r²SCAN+U run on Ba2CaCuFe2F14 [C2/c] finished: local magnetic moment on Cu = -0.76 Bohr magnetons, local magnetic moment on Fe = 4.05 Bohr magnetons
r2SCAN run on CePtZn [Pnma, No. 62] finished: local magnetic moment on Ce = 0.90 Bohr magnetons
r2SCAN run on Ni3Sb [Pm-3m, No. 221] finished: local magnetic moment on Ni = 0.13 Bohr magnetons
r2SCAN run on CoPdCu [P4/nmm, No. 129] finished: local magnetic moment on Co = 2.15 Bohr magnetons, local magnetic moment on Pd = 0.13 Bohr magnetons